DFT results

When trigonal Al2MgPd2Ti (P-3m1, No. 164) is calculated with r2SCAN, the field gradient Vzz (Mg) is -1.40 ×10²¹ V/m², the field gradient's asymmetry (Mg) is 0.01, the quadrupole coupling size (Mg) is 6.72 MHz, the highest NQR line (Mg) is 2.02 MHz, the field gradient Vzz (Ti) is -2.15 ×10²¹ V/m² and the field gradient's asymmetry (Ti) is 0.07.
We ran r²SCAN+rVV10 on K6OBr2Cl2 (C2/m) and found that its field gradient Vzz (O) is 1.32 ×10²¹ V/m², its field gradient's asymmetry (O) is 0.78, its quadrupole coupling size (O) is 0.819 MHz, its highest NQR line (O) is 0.224 MHz, its field gradient Vzz (Br) is -1.84 ×10²¹ V/m² and its field gradient's asymmetry (Br) is 0.86.
We ran r²SCAN+U on monoclinic CuMgMn3O8 (C2/m, No. 12) and found that its field gradient Vzz (Cu) is -1.96 ×10²¹ V/m², its field gradient's asymmetry (Cu) is 0.75, its quadrupole coupling size (Cu) is 10.5 MHz, its highest NQR line (Cu) is 5.70 MHz, its field gradient Vzz (Mg) is -1.45 ×10²¹ V/m² and its field gradient's asymmetry (Mg) is 0.04.
When monoclinic MoRh5V6 (P2/m, No. 10) is calculated with r2SCAN, the field gradient Vzz (Mo) is -2.74 ×10²¹ V/m², the field gradient's asymmetry (Mo) is 0.95, the quadrupole coupling size (Mo) is 1.46 MHz and the highest NQR line (Mo) is 0.388 MHz.
When Co2(PO4)Cl (C2/c) is calculated with r²SCAN+U, the field gradient Vzz (P) is -2.45 ×10²¹ V/m², the field gradient's asymmetry (P) is 0.52, the field gradient Vzz (Cl) is 5.59 ×10²¹ V/m², the field gradient's asymmetry (Cl) is 0.46, the quadrupole coupling size (Cl) is 11.0 MHz and the highest NQR line (Cl) is 5.72 MHz.
We ran r²SCAN+rVV10 on monoclinic CsMgSe3Y (P2_1/m, No. 11) and found that its field gradient Vzz (Cs) is -4.42 ×10²¹ V/m², its field gradient's asymmetry (Cs) is 0.90, its quadrupole coupling size (Cs) is 0.367 MHz, its highest NQR line (Cs) is 0.072 MHz, its field gradient Vzz (Y) is 2.96 ×10²¹ V/m² and its field gradient's asymmetry (Y) is 0.70.
When triclinic Li2O8W2Zn (P-1, No. 2) is calculated with r2SCAN, the field gradient Vzz (Li) is 0.045 ×10²¹ V/m², the field gradient's asymmetry (Li) is 0.94, the quadrupole coupling size (Li) is 0.044 MHz, the highest NQR line (Li) is 0.025 MHz, the field gradient Vzz (Zn) is -3.50 ×10²¹ V/m² and the field gradient's asymmetry (Zn) is 0.68.
When orthorhombic CuPS (Pnma, No. 62) is calculated with r2SCAN, the field gradient Vzz (S) is 16.9 ×10²¹ V/m², the field gradient's asymmetry (S) is 0.16, the quadrupole coupling size (S) is 28.4 MHz and the highest NQR line (S) is 14.3 MHz.
We ran r²SCAN+rVV10 on Zr2PSe2 (R-3m) and found that its field gradient Vzz (Se) is 0.98 ×10²¹ V/m² and its field gradient's asymmetry (Se) is 0.00.
When orthorhombic C3N (Cmmm, No. 65) is calculated with r²SCAN+rVV10, the field gradient Vzz (N) is -11.5 ×10²¹ V/m², the field gradient's asymmetry (N) is 0.01, the quadrupole coupling size (N) is 5.67 MHz and the highest NQR line (N) is 4.27 MHz.
When orthorhombic AuFeRh (Cmcm, No. 63) is calculated with r2SCAN, the field gradient Vzz (Fe) is 0.52 ×10²¹ V/m².
We ran r2SCAN on triclinic CuF6Re (P-1, No. 2) and found that its field gradient Vzz (Cu) is -21.0 ×10²¹ V/m², its field gradient's asymmetry (Cu) is 0.04, its quadrupole coupling size (Cu) is 112 MHz, its highest NQR line (Cu) is 56.0 MHz, its field gradient Vzz (Re) is -13.5 ×10²¹ V/m² and its field gradient's asymmetry (Re) is 0.28.
When tetragonal Co3W (I4/mmm, No. 139) is calculated with r2SCAN, the field gradient Vzz (W) is -0.64 ×10²¹ V/m² and the field gradient's asymmetry (W) is 0.00.
We ran r2SCAN on cubic BrCu6O8Tl (Fm-3m, No. 225) and found that its field gradient Vzz (Br) is 1.08 ×10²¹ V/m², its field gradient's asymmetry (Br) is 0.93, its quadrupole coupling size (Br) is 8.07 MHz, its highest NQR line (Br) is 4.57 MHz, its field gradient Vzz (O) is -8.49 ×10²¹ V/m² and its field gradient's asymmetry (O) is 0.07.
We ran r2SCAN on C-type holmium oxide and found that its field gradient Vzz (O) is 1.44 ×10²¹ V/m², its field gradient's asymmetry (O) is 0.53, its quadrupole coupling size (O) is 0.893 MHz and its highest NQR line (O) is 0.255 MHz.
We ran r²SCAN+rVV10 on Li2UI6 (P-31c) and found that its field gradient Vzz (I) is 8.35 ×10²¹ V/m², its field gradient's asymmetry (I) is 0.13, its quadrupole coupling size (I) is 139 MHz and its highest NQR line (I) is 41.5 MHz.
We ran r2SCAN on hexagonal Ga3Te3Y10 (P-62m, No. 189) and found that its field gradient Vzz (Ga) is 5.12 ×10²¹ V/m², its field gradient's asymmetry (Ga) is 0.20, its quadrupole coupling size (Ga) is 21.2 MHz, its highest NQR line (Ga) is 10.7 MHz, its field gradient Vzz (Te) is -4.51 ×10²¹ V/m² and its field gradient's asymmetry (Te) is 0.84.
When monoclinic BaPt2Sb2 (P2_1/m, No. 11) is calculated with r2SCAN, the field gradient Vzz (Ba) is 2.82 ×10²¹ V/m², the field gradient's asymmetry (Ba) is 0.77, the quadrupole coupling size (Ba) is 16.1 MHz and the highest NQR line (Ba) is 8.81 MHz.
When rhombohedral CaGa4Pd2Rh (R-3m, No. 166) is calculated with r2SCAN, the field gradient Vzz (Ca) is 0.68 ×10²¹ V/m², the field gradient's asymmetry (Ca) is 0.00, the quadrupole coupling size (Ca) is 0.670 MHz, the highest NQR line (Ca) is 0.144 MHz, the field gradient Vzz (Pd) is -1.12 ×10²¹ V/m² and the field gradient's asymmetry (Pd) is 0.00.
When Ag2GaSnS4 (I-4) is calculated with r2SCAN, the field gradient Vzz (S) is -7.21 ×10²¹ V/m², the field gradient's asymmetry (S) is 0.90, the quadrupole coupling size (S) is 12.1 MHz and the highest NQR line (S) is 6.82 MHz.
We ran r²SCAN+rVV10 on tetragonal GeMnSe4Tl2 (I-42m, No. 121) and found that its field gradient Vzz (Ge) is -0.36 ×10²¹ V/m², its field gradient's asymmetry (Ge) is 0.00, its quadrupole coupling size (Ge) is 1.71 MHz, its highest NQR line (Ge) is 0.285 MHz, its field gradient Vzz (Se) is 29.4 ×10²¹ V/m² and its field gradient's asymmetry (Se) is 0.07.
We ran r2SCAN on CrZr3S6 (R-3) and found that its field gradient Vzz (Cr) is -0.43 ×10²¹ V/m², its field gradient's asymmetry (Cr) is 0.00, its quadrupole coupling size (Cr) is 1.56 MHz, its highest NQR line (Cr) is 0.779 MHz, its field gradient Vzz (S) is 2.89 ×10²¹ V/m² and its field gradient's asymmetry (S) is 0.83.
When cubic Bi2Pt3S2 (I2_13, No. 199) is calculated with r2SCAN, the field gradient Vzz (Bi) is 40.0 ×10²¹ V/m², the field gradient's asymmetry (Bi) is 0.00, the quadrupole coupling size (Bi) is 408 MHz, the highest NQR line (Bi) is 68.0 MHz, the field gradient Vzz (S) is -3.46 ×10²¹ V/m² and the field gradient's asymmetry (S) is 0.00.
When trigonal Pt3Sb2 (P-3m1, No. 164) is calculated with r2SCAN, the field gradient Vzz (Sb) is 17.2 ×10²¹ V/m², the field gradient's asymmetry (Sb) is 0.00, the quadrupole coupling size (Sb) is 226 MHz and the highest NQR line (Sb) is 67.8 MHz.
We ran r²SCAN+rVV10 on orthorhombic Br3H3SSn (Pmc2_1, No. 26) and found that its field gradient Vzz (Sn) is -2.81 ×10²¹ V/m², its field gradient's asymmetry (Sn) is 0.10, its field gradient Vzz (S) is -12.6 ×10²¹ V/m², its field gradient's asymmetry (S) is 0.25, its quadrupole coupling size (S) is 21.2 MHz and its highest NQR line (S) is 10.7 MHz.
When hexagonal AsAuC2Hf4 (P-6m2, No. 187) is calculated with r2SCAN, the field gradient Vzz (As) is -3.06 ×10²¹ V/m², the field gradient's asymmetry (As) is 0.00, the quadrupole coupling size (As) is 23.0 MHz and the highest NQR line (As) is 11.5 MHz.
When rhombohedral I8In3SnTl3 (R-3m, No. 166) is calculated with r²SCAN+rVV10, the field gradient Vzz (Tl) is 3.23 ×10²¹ V/m², the field gradient's asymmetry (Tl) is 0.58, the field gradient Vzz (In) is 1.21 ×10²¹ V/m², the field gradient's asymmetry (In) is 0.51, the quadrupole coupling size (In) is 22.7 MHz and the highest NQR line (In) is 3.70 MHz.
When monoclinic B4Ni5Y2 (C2/m, No. 12) is calculated with r2SCAN, the field gradient Vzz (Y) is -2.90 ×10²¹ V/m² and the field gradient's asymmetry (Y) is 0.67.
When monoclinic AgAuBaSiTe4 (C2, No. 5) is calculated with r²SCAN+rVV10, the field gradient Vzz (Si) is -0.78 ×10²¹ V/m².
When KBiTeO6 (P312) is calculated with r2SCAN, the field gradient Vzz (K) is -1.54 ×10²¹ V/m², the field gradient's asymmetry (K) is 0.00, the quadrupole coupling size (K) is 2.25 MHz, the highest NQR line (K) is 1.12 MHz, the field gradient Vzz (Bi) is 16.8 ×10²¹ V/m² and the field gradient's asymmetry (Bi) is 0.00.
When monoclinic C4H8Br2CdN8 (P2_1/c, No. 14) is calculated with r²SCAN+rVV10, the field gradient Vzz (Cd) is -5.86 ×10²¹ V/m², the field gradient's asymmetry (Cd) is 0.21, the field gradient Vzz (Br) is -13.6 ×10²¹ V/m², the field gradient's asymmetry (Br) is 0.29, the quadrupole coupling size (Br) is 101 MHz and the highest NQR line (Br) is 51.4 MHz.
We ran r²SCAN+rVV10 on monoclinic Cu2GeHgSTe3 (Cm, No. 8) and found that its field gradient Vzz (Cu) is -2.13 ×10²¹ V/m², its field gradient's asymmetry (Cu) is 0.31, its quadrupole coupling size (Cu) is 11.3 MHz, its highest NQR line (Cu) is 5.75 MHz and its field gradient Vzz (Ge) is 1.27 ×10²¹ V/m².